formula, space group, system, experiment, functional, remark, result
ordered TiFeCoAl₀.₅Ga₀.₅, P4̄m2, using the Ti₂Fe₂Ir₂AlGa cell parameters, -, MACE-MPA-0 (machine-learned potential), -, Hill shear modulus 73.73 GPa; Young's modulus (Voigt–Reuss–Hill average) 178.2 GPa; C11 215.2 GPa; C12 22.95 GPa; C13 68.63 GPa; C33 165.7 GPa
GeSb, C2/m, at T = 600 K, -, r2SCAN+rVV10, -, 3rd-order/2nd-order force ratio in percent for thermal displacements with classical statistics 23; four-phonon share of heat-carrying phonon scattering in per cent 13; wave-like tunneling share of κ_L in percent 2
L12 TaCo3, Pm-3m, -, -, r²SCAN, -, DOS(E_F) (with SOC) 0.67 per eV per atom; cohesive energy with SOC 5.43 eV per atom
Ta₂AlC (0001) grown on SrSnO₃ (001), -, -, -, r2SCAN+rVV10, -, shortest distance across the interface 2.06 angstrom; interface dipole 1.05 eV
Zr3N4, R-3m, +0.8% biaxial strain in the (0001) plane, -, GGA-PBEsol, -, "min. optical phonon freq. at Γ (imag. as negative) 85.31 1/cm; κ_l,avg (300 K) 6.426 W/mK; phonon thermal conductivity κ_ph in the plane normal to c at 300 K 6.781 W/mK; phonon thermal conductivity along the c-axis at 300 K 5.714 W/mK; directionally averaged lattice thermal conductivity at 300 K without isotope scattering 6.475 W/mK"
ordered Rb₂KSb₀.₅As₀.₅, P6̄m2, antimony-121 Mössbauer spectra, -, r2SCAN+rVV10, -, δ(Sb) relative to InSb 0.98 mm/s; quadrupole coupling eQV_zz at the Sb site -2.19 mm/s; electric field gradient (EFG) V_zz at antimony nuclei 4.99 ×10²¹ V/m²; EFG asymmetry parameter η at the Sb site 0.00
Ni₁₅Zn₄Ga, P4/mmm, -, -, r²SCAN, -, D(E_F) 0.63 per eV per atom
Sc₃Fe₂Si₃, Cmcm, dilute P impurity, -, r²SCAN, it replaces Si, enthalpy of solution at saturation 0.30 eV; ΔV on adding the solute -4.1 Å³ per solute atom
NaCl-type SrO, -, strained +3.6% in shear between [001] and [110], -, r²SCAN, -, min. optical phonon freq. at Γ (imag. as negative) 214.6 1/cm
double perovskite La₂ZnMnO₆, -, at T = 300 K, -, r2SCAN+U, -, κ_ph ∥ a 3.9 W/mK; lattice thermal conductivity along the b axis 3.1 W/mK; κ_L along c 3.7 W/mK
PrNi₁₂B₆, Cmc2₁, -, -, r²SCAN, -, Pr 5d projected DOS at the Fermi level (states/eV per Pr atom) 0.48; Ni 3d projected DOS at the Fermi level (states/eV per Ni atom) 0.48; B 2p projected DOS at the Fermi level (states/eV per B atom) 0.25
wolframite-type MgWO4, P2/c, -, density = 6.89 g/cm³, r2SCAN+rVV10, -, D_calc 6.96 g/cm³; energy relative to competing phases -110 meV atom⁻¹; cohesive energy of the solid 6.30 eV per atom